crystal  symmetry  method  result
tetragonal TiTaCu  P4/nmm  DFT (PBEsol)  unit cell volume (6 atoms) 90.81 Å³
gamma-Ge3N4  -  DFT (PBEsol)  unit cell volume 557.8 Å³; number of formula units Z 8; volume per atom 9.960 Å³
triclinic Na4MgNi4O10  P1  r²SCAN+U  unit cell volume 193.2 Å³; number of atoms in the cell 19
6H-Ba3ZnSb2O9  -  DFT-LDA  unit cell volume (Z = 2) 411.9 Å³
HfTa2O7  C2/c  DFT (r2SCAN)  unit cell volume 487.6 Å³; number of formula units Z 4
rhombohedral BaHgO2  R-3m  hybrid DFT (HSE06)  unit cell volume (hexagonal axes, Z = 3) 286.8 Å³
hexagonal LaZn3Pb2  P6/mmm  DFT (PBEsol)  unit cell volume 140.5 Å³; number of atoms in the cell 6
tetragonal In2GaSb3  I-4m2  DFT-LDA  unit cell volume 375.0 Å³; number of atoms in the cell 12; volume per atom 31.25 Å³
orthorhombic KLi3Br4  Pmn21  r²SCAN+rVV10  unit cell volume 447.7 Å³; number of formula units Z 2; volume per atom 27.98 Å³
hexagonal ErRh3Ir3Ge4  P-6m2  DFT (r2SCAN)  unit cell volume (11 atoms) 170.2 Å³; volume per atom 15.47 Å³
monoclinic AlGa3Sn4Te4  Pm  r²SCAN+rVV10  unit cell volume 386.7 Å³; number of atoms in the cell 12
monoclinic MoW3Te8  Cc  rVV10  unit cell volume 1297 Å³; number of formula units Z 4
tetragonal BaSrCl4  P4/mmm  PBEsol+D3  unit cell volume 176.8 Å³; number of formula units Z 1
tetragonal ZnSnSb2  P-4m2  DFT (r2SCAN)  unit cell volume (Z = 1) 126.2 Å³; volume per atom 31.54 Å³
monoclinic SrSnGeSe3S  Cc  r²SCAN+rVV10  unit cell volume (Z = 4) 747.9 Å³; volume per atom 26.71 Å³
monoclinic Ti2SnPtTe8  P2/m  r²SCAN+D3(BJ)  unit cell volume 345.1 Å³; number of formula units Z 1; volume per atom 28.76 Å³